Computed values

1. Co1 Ge4 Pt3 (space group Pm, monoclinic): r²SCAN unit-cell volume (8 atoms) 123.7 Å³, volume per atom 15.47 Å³
2. caesium ruthenate (space group Pnma, orthorhombic): r²SCAN conventional cell volume (28 atoms) 633.9 Å³
3. Ba3Sr3SnPb2Ge3 (space group C2): r²SCAN cell volume V (24 atoms) 838.8 Å³, volume per atom 34.95 Å³
4. N2 Ta1 Zr1 (space group P-6m2, hexagonal): GGA-PBEsol unit-cell volume (Z = 1) 44.19 Å³
5. As2 K2 Pb1 Sn1 (space group P3m1, trigonal): GGA-PBEsol volume of the conventional unit cell 190.3 Å³, number of formula units Z 1
6. Li2TlI3 (space group P-4m2): GGA-PBEsol cell volume (Z = 1) 197.1 Å³
7. Ga1 In5 Sb6 (space group Cm, monoclinic): AM05 cell volume V 824.6 Å³, number of formula units Z 2, volume per atom 34.36 Å³
8. Ag2AlGaTe4 (space group I-4): PET-OMAD-S+D3(BJ) (machine-learned potential) cell volume V (16 atoms) 462.4 Å³
9. Cu3 Nb1 O4 (space group I23, cubic): r2SCAN+U unit cell volume (64 atoms) 854.4 Å³
10. Al1 Ga3 Sr1 (space group I4mm, tetragonal): r²SCAN volume of the unit cell 213.0 Å³, number of formula units Z 2
11. Ca2 Rh2 Sb1 (space group C2/c, monoclinic): PET-OMat-S (machine-learned potential) unit cell volume 449.5 Å³, number of formula units Z 4
12. Pr3Ag3Sb4 (space group I-43d): r2SCAN+rVV10 unit cell volume (40 atoms) 1028 Å³